| formula | space group | system | method | remark | result |
|---|---|---|---|---|---|
| Cu1 Ga1 Te4 Zn2 | I-42m | - | Boltzmann equation in r²SCAN | - | relative coherence contribution to the lattice thermal conductivity at 300 K (BTE, r2SCAN) 1.00 %; ratio of κ_L in the most conductive direction to that in the least conductive at 300 K (Boltzmann transport, r²SCAN) 1.02; r2SCAN BTE phonon thermal conductivity κ_ph in the direction of poorest heat conduction at 300 K 12.05 W/mK; mean ratio of phonon line width to phonon frequency at 300 K (DFT-BTE, r2SCAN) 1.00 %; directionally averaged lattice contribution to the thermal conductivity at 300 K (DFT, r2SCAN) 12.18 W/mK |
| Cu2ZnO4 | I41/amd | electrons | r²SCAN + SOC | The undoped crystal's own electrons and holes change the coefficient by 10 μV/K or more up to 10¹⁹ per cm³ at 600 K and up to 10²⁰ at 900 K, and the second set's often at heavier doping and lower temperature too. Those values hang on the gap, and on giving electrons and holes the same relaxation time. r2SCAN usually makes a gap too narrow. HSE06 gives these bands a gap of 2.26 eV | peak relaxation-time-normalized power factor at 300 K 27 ×10¹⁰ W/(m K² s); peak relaxation-time-normalized power factor at 600 K 66 ×10¹⁰ W/(m K² s); peak relaxation-time-normalized power factor at 900 K 93 ×10¹⁰ W/(m K² s) |
| Au1 Ni2 Sc3 | P4/mmm | - | DFT (r2SCAN) | - | nearest-neighbour bond length d(Sc–Ni) 2.74 Å; nearest-neighbour bond length d(Sc–Au) 2.92 Å |
| Bi2 S1 Se2 | R-3m | - | rVV10 | - | lowest Γ-point phonon frequency excluding acoustic modes (imaginary reported as negative) 38.40 cm-1 |
| As4 Ca3 Ga2 | C2/c | - | DFT (r2SCAN) | - | m_h at 18° to the (001) plane normal 0.16 mₑ; hole effective mass along the b axis 0.49 mₑ; hole mass 18° off the a-axis 0.52 mₑ |
| C2H6N10S2 | P-1 | - | HSE06+BSE | - | electron–hole binding energy of the lowest direct excitonic state 1.343 eV; first bright exciton energy E_X 2.174 eV |
| Bi1 Sn3 Te4 | R-3m | - | r²SCAN+rVV10 | elastically unstable | volumetric mass density 7.01 g cm⁻³ |
| Ca2 Ge1 N4 Si1 | I-4 | C_N defect | hybrid DFT (HSE06) | - | E(3+/2+) - E_VBM 0.98 eV; E_CBM - E(3+/2+) 4.03 eV; E(0/-) - E_VBM 1.81 eV; E_CBM - E(0/-) 3.20 eV |
| Ba1 Br8 Cs6 | R-3 | - | r²SCAN+rVV10 | - | m_e* (DOS) 0.41 mₑ; effective density of states in the conduction band at 300 K 6.5e+18 per cm³; ΔE to next CB 0.72 eV; effective mass of a hole (m*_h) 11 mₑ; density of states effective mass of holes 13 mₑ; VB effective density of states at 300 K 1.2e+21 per cm³ |
| C16H6CuN8 | P-1 | - | hybrid DFT (HSE06) | - | calculated band gap 0.16 eV |
| Na2Cd(SO4)2·2H2O | P21/c | - | r²SCAN+rVV10 | - | volumetric mass density 3.23 g cm⁻³; E_compound − E_competing phases -5 meV per atom; cohesive energy (E_coh) 4.10 eV per atom |
| Y6Al2O | Fm-3m | (111) surface, 5.5 Å film | hybrid DFT (HSE06) | doubtful: it includes the strain energy of another functional's geometry | surface energy 1.08 J m⁻² |
| F4 Pd1 | Fdd2 | - | r²SCAN + SOC | The undoped crystal's own electrons and holes change the coefficient by 10 μV/K or more up to 10¹⁹ per cm³ at 900 K, and the second set's often at heavier doping and lower temperature too. Those values hang on the gap, and on giving electrons and holes the same relaxation time. r2SCAN usually makes a gap too narrow. HSE06 gives these bands a gap of 2.97 eV; The holes are so heavy that they may hop rather than move in bands, which the calculation assumes | equilibrium electron-hole pair density of the undoped crystal at 600 K 9.6e+15 per cm³; equilibrium electron-hole pair density of the undoped crystal at 900 K 1e+18 per cm³ |
| K4Sn3Se8 | Ccce | - | hybrid DFT (HSE06) | - | calculated minimum direct band gap 2.42 eV; calculated energy gap including spin-orbit interaction 2.36 eV |
| Ca5Ge3/diamond(100) interface | - | - | DFT (r2SCAN) | - | interfacial energy per unit area (γ_int) 4.01 J m⁻² |
| BeZnGe2As4 | I-4 | electrons | HSE06 + SOC | - | S (300 K, doping 1e+18 cm⁻³) -370 uV/K; S (300 K, doping 1e+19 cm⁻³) -187 uV/K; S (300 K, doping 1e+20 cm⁻³) -87 uV/K; S (300 K, doping 1e+21 cm⁻³) -49 uV/K |
| NbCo2Sn | Fm-3m | - | HISS | - | lowest Γ-point phonon frequency excluding acoustic modes (imaginary reported as negative) 158.5 cm-1 |
| Br8 Co2 Fr3 | R-3m | - | r²SCAN+U+rVV10 | - | formation energy -1.22 eV per atom |
| Cd3 F4 | Cmmm | - | DFT (r2SCAN) | - | V/N 15.7 Å³ per atom |
| Ru1 Tm3 | Pnma | - | DFT (r2SCAN) | - | wavelength at the reflectance minimum 740 nm; reflectance at the dip minimum 51 % |
| Cu1 Si2 Ta1 | P4/nmm | - | DFT (r2SCAN) | - | plasma energy 2.33 eV; root-mean-square Fermi velocity 4.09 ×10⁵ m/s; ρλ 42.0 ×10⁻¹⁶ Ω m²; ħω_p,min 2.30 eV; highest plasma frequency ω_p in any direction 2.34 eV; resistivity scaling figure of merit ρλ for the best axis 41.6 ×10⁻¹⁶ Ω m² |
| La1 Mg1 O6 Ru1 Sr1 | Pc | at a temperature of 600 K | DFT (r2SCAN) | - | grain-interior phonon thermal conductivity parallel to a at 100 nm grain size 1.7 W/mK; single-grain lattice thermal conductivity κ_l (b axis, 100 nm grain) 1.6 W/mK; lattice contribution to the thermal conductivity along c within one grain of size 100 nm 1.7 W/mK |
| Cu2ZnSiTe2Se2 | C2 | holes | HSE06 + SOC | - | peak relaxation-time-normalized power factor at 300 K 8.2 ×10¹⁰ W/(m K² s); peak relaxation-time-normalized power factor at 600 K 31 ×10¹⁰ W/(m K² s); peak relaxation-time-normalized power factor at 900 K 56 ×10¹⁰ W/(m K² s) |
| F10 I6 Rb6 Sn5 | C2/m | - | r²SCAN+rVV10 | - | ⟨q_Bader⟩(Rb) 0.88 e; ⟨q_Bader⟩(Sn) 1.36 e; ⟨q_Bader⟩(I) -0.66 e; ⟨q_Bader⟩(F) -0.81 e |